Simulation summary

| compound | space group | functional | result |
|---|---|---|---|
| ScTiIn | Cmcm, No. 63 | DFT (r2SCAN) | cell volume V (Z = 4) 251.4 Å³ |
| GaOs2O6 | P42/mnm | DFT (PBEsol) | cell volume V (18 atoms) 188.1 Å³ |
| LiNiAl2 | Fm-3m, No. 225 | r2SCAN+rVV10 | cell volume V (Z = 4) 197.9 Å³; volume per atom 12.37 Å³ |
| FeAgCu2 | I-4m2 | EAM (force field) | cell volume V (Z = 2) 108.9 Å³; volume per atom 13.61 Å³ |
| TaCo2Pd | Pmmn, No. 59 | DFT (PBEsol) | cell volume V (8 atoms) 102.1 Å³ |
| Cs2FeAlO4 | F-43m | r2SCAN+U | cell volume V (Z = 4) 583.4 Å³ |
| Sm2CoMnO6 | P21/c | r2SCAN+U | cell volume V (20 atoms) 227.4 Å³; volume per atom 11.37 Å³ |
| NaNb9C6S6 | P31m, No. 157 | DFT (r2SCAN) | cell volume V (22 atoms) 348.9 Å³ |